formula & symmetry & functional & remark & magnetic moment per atom [μB/atom] & observed \\
\hline
BaGe$_{2}$O$_{5}$ & Cmce & r²SCAN & - & 0.00 & - \\
LuFe$_{10}$Ge$_{2}$ & Immm & r²SCAN & - & 1.93 & - \\
ScSbSi$_{2}$S$_{6}$ & R3 & r²SCAN+rVV10 & - & 0.00 & - \\
Hf$_{2}$VRu & P4/mmm & rSCAN & not the ground state & 0.70 & - \\
TaIr & Pmma & r²SCAN+rVV10 & - & 0.00 & - \\
CeMg2Si2 & P4/mmm & r²SCAN & - & 0.00 & - \\
Al$_{2}$GeTe & I$\bar{4}$2d & r²SCAN & - & 0.00 & - \\
K3Ba3IrO8 & R-3m & r²SCAN & - & 0.13 & - \\
BaCd$_{2}$ZnTe$_{4}$ & I$\bar{4}$ & HSE06+D3 & - & 0.00 & - \\
Mn$_{5}$Al$_{2}$SiB$_{2}$ & P4/mbm & r²SCAN & - & 0.87 & - \\
RaRu2Xe5F22 & Fmmm & r²SCAN & - & 0.20 & - \\
Ru$_{3}$B & R$\bar{3}$c & r²SCAN & - & 0.00 & - \\
Mo4Si & Pccm & r²SCAN & - & 0.00 & - \\
Cs$_{3}$La$_{2}$PuS$_{6}$ & C2/m & r²SCAN+rVV10 & - & 0.42 & - \\
TaFe$_{5}$Al$_{4}$ & P4/mmm & r²SCAN & - & 0.00 & - \\
Hf5CoRu4 & P4/mmm & r²SCAN & - & 0.12 & - \\
Fe$_{4}$Rh & C2/m & r²SCAN & - & 2.44 & Fe0.8Rh0.2 (alloy): saturation moment per atom = 2.42 μB \\
K$_{2}$NpW$_{3}$O$_{12}$ & R$\bar{3}$m & r²SCAN+U & - & 0.00 & - \\
Ba$_{2}$CoIr$_{3}$Cu$_{2}$ & Pm & r²SCAN+rVV10 & - & 0.32 & - \\
U$_{4}$Os$_{7}$B$_{6}$ & Im$\bar{3}$m & r²SCAN & - & 0.16 & - \\
CaO$_{3}$ & P$\bar{4}$2$_{1}$m & HSE & - & 0.00 & - \\
SrV(PO$_{4}$)$_{2}$ & C2/m & r²SCAN+U & - & 0.00 & - \\
Ti4CoAg & P4/mmm & WC & - & 0.07 & - \\
NiPd$_{6}$Sn & P4/mmm & r²SCAN & - & 0.00 & - \\
LuBiAlTe$_{3}$ & P$\bar{3}$m1 & r²SCAN+D4 & - & 0.00 & - \\
V$_{2}$RuAg & P4/nmm & r²SCAN & - & 0.00 & - \\
Ni5GeAs & P4/mmm & r²SCAN & - & 0.00 & - \\
Rb3ErV2O8 & P-3m1 & GGA-PBEsol & not the ground state; doubtful: a reported test of magnetic order or of stability may not show what is said of it & 0.21 & - \\
AgNiF3 & Pnma & r²SCAN+U & - & 0.00 & - \\
La$_{4}$MgFe & Immm & r²SCAN & - & 0.13 & - \\
Na$_{4}$Sc$_{3}$VO$_{8}$ & R$\bar{3}$m & r²SCAN+U & - & 0.00 & - \\
Nd$_{2}$Cr$_{3}$O$_{12}$ & C2/c & r²SCAN+U & 4f moments left out & 0.00 & - \\